PbO (Cmcm)
functional: PBE
net magnetic moment: 0.00 μB/formula unit

FeAl6 (Cmcm)
functional: r²SCAN
net magnetic moment: 0.00 μB/formula unit

TiTa2 (I4/mmm)
functional: BEEF-vdW
net magnetic moment: 0.00 μB/formula unit

Ca2MnOsO6 (P21/c)
functional: r²SCAN+U
net magnetic moment: 0.00 μB/formula unit

Sn5(AsO4)3F (P6_3/m)
functional: r²SCAN
net magnetic moment: 0.00 μB/formula unit

Ru5Rh3 (Im-3m)
functional: WC
remark: another spin order may be lower
net magnetic moment: 1.34 μB/formula unit

RbTmO2 (R-3m)
functional: r²SCAN
remark: 4f moments left out
net magnetic moment: 0.00 μB/formula unit

Cr5Ga (Cmmm)
functional: r²SCAN
net magnetic moment: 2.98 μB/formula unit